Formula, Space group, Functional, Result
Al1 Fe1 O5 Ti1, "Cmc21, no. 36", r²SCAN+U, shear modulus μ 87.3 GPa; tensile modulus 229 GPa; ν 0.31; theoretical density 4.05 g/cm3; B 200 GPa; A_U 0.34
Bi4 Cd1 Ga4 S1, "R3m, no. 160", r²SCAN+rVV10, shear modulus μ 23.4 GPa; tensile modulus 60.1 GPa; ν 0.29; theoretical density 6.92 g/cm3; B 47.0 GPa; A_U 0.69
Bi1 Na2 Sb1 Se4, "P2/m, no. 10", r2SCAN meta-GGA, shear modulus μ 24 GPa; tensile modulus 60 GPa
Rh1 Zn7, "Fm-3m, no. 225", r2SCAN meta-GGA, shear modulus μ 45.2 GPa; tensile modulus 121 GPa; ν 0.34; theoretical density 8.49 g/cm3; B 124 GPa; A_U 1.5
K2MoCrAs2, P-6, r2SCAN meta-GGA, shear modulus μ 10 GPa; tensile modulus 26 GPa
C12H8MnN2O4, "C2/c, no. 15", r²SCAN+rVV10, shear modulus μ 7.8 GPa; tensile modulus 21.1 GPa; ν 0.36; theoretical density 1.91 g/cm3; B 16.6 GPa; A_U 32
Ba3 Nb16 O23, "Cmmm, no. 65", r2SCAN meta-GGA, shear modulus μ 107 GPa; tensile modulus 272 GPa; ν 0.27; theoretical density 6.90 g/cm3; B 193 GPa; A_U 0.41
C11H17NO9Zn, "P1, no. 1", r²SCAN+rVV10, shear modulus μ 6.7 GPa; tensile modulus 18.2 GPa; ν 0.35; theoretical density 1.74 g/cm3; B 18.9 GPa; A_U 3.3